## Sr$_{13}$Rh$_{2}$(132) surface (P$\bar{1}$), outermost layer 2 Sr, subsurface Sr$_{9}$Rh$_{2}$
r2SCAN results
direction-averaged surface stress (tensile positive): 0.3 N/m

## yttrium hexaboride(110) surface (Pm$\bar{3}$m), outermost layer a half-occupied layer of YB$_{2}$, subsurface 2 B
r2SCAN results
direction-averaged surface stress (tensile positive): 1.8 N/m

## CuZn$_{2}$(AsO$_{4}$)$_{2}$(001) surface (P$\bar{1}$), outermost layer O, subsurface O and Zn
r2SCAN results
direction-averaged surface stress (tensile positive): 0.7 N/m

## BiGeTe$_{3}$(11$\bar{2}$6) surface (P$\bar{3}$1m), outermost layer 1.5 Te (out of BiGeTe$_{3}$), subsurface Ge$_{0.5}$Te$_{1.5}$ (out of BiGeTe$_{3}$), BiGe$_{0.5}$Te$_{1.5}$ (out of BiGeTe$_{3}$), BiGeTe$_{1.5}$ (out of BiGeTe$_{3}$) and BiGeTe$_{3}$
r2SCAN+rVV10 results
direction-averaged surface stress (tensile positive): 0.1 N/m

## ScMgPd$_{2}$Ga$_{2}$(10$\bar{1}$1) surface (P$\bar{3}$m1), outermost layer a half-occupied layer of Sc, subsurface Ga
r2SCAN results
direction-averaged surface stress (tensile positive): 1.7 N/m

## TiP-type zirconium monoarsenide(10$\bar{1}$0) surface, outermost layer As (out of Zr$_{2}$As), subsurface 2 Zr (out of Zr$_{2}$As) and 2 As
r2SCAN results
direction-averaged surface stress (tensile positive): 0.8 N/m

## AgCuS (Pnma), (010) surface, ending in AgCuS over AgCuS
r2SCAN results
direction-averaged surface stress (tensile positive): -0.3 N/m

## Ni$_{3}$P$_{2}$(201) surface (C2/m), outermost layer Ni, subsurface P
r2SCAN results
direction-averaged surface stress (tensile positive): -1.2 N/m

## LiYbAs(001) surface (Pnma), outermost layer Li, subsurface As
r2SCAN results
direction-averaged surface stress (tensile positive): 1.2 N/m

## tetragonal HoNi₂Ge₂ (I4/mmm), (101) surface plane, outermost layer a half-occupied layer of Ho, subsurface Ni
r2SCAN results
direction-averaged surface stress (tensile positive): 0.8 N/m

## RhPtIn4 (P4/mmm), (001) surface, ending in half a plane of Pt over 2 In
r2SCAN results
direction-averaged surface stress (tensile positive): 0.2 N/m

## antiperovskite Fe$_{3}$SnC(111) surface, outermost layer a half-occupied layer of C, subsurface Fe$_{3}$Sn
r2SCAN results
direction-averaged surface stress (tensile positive): 1.7 N/m